Computed values

With r²SCAN+rVV10, we obtain for LiBaBi (Pnma) a volume of the conventional unit cell of 384.4 Å³ and a number of atoms in the cell of 12.